Simulation summary

When intermetallic SnBi$_2$ [C2/m, no. 12] is calculated with r2SCAN+rVV10, the reflectance (450 nm) is 95 %, the reflectance (550 nm) is 95 %, the reflectance (633 nm) is 95 % and the reflectance (650 nm) is 95 %.

When CsUOSe2 [P21/m] is calculated with r2SCAN+rVV10, the mean Bader charge (Cs) is 0.84 e, the mean Bader charge (U) is 2.27 e, the mean Bader charge (O) is -1.05 e and the mean Bader charge (Se) is -1.03 e.

When intermetallic Ti$_5$Pt$_4$Zn [P4/mmm, no. 123] is calculated with r²SCAN, the states at Fermi level with spin-orbit coupling is 0.56 per eV per atom and the cohesive energy with spin-orbit coupling is 5.36 eV/atom.

We ran r²SCAN on the barium strontium magnesium phosphide BaSrMgP$_2$ [Cmc2$_1$, no. 36] and found that its r2SCAN gap without the coupling is 1.34 eV.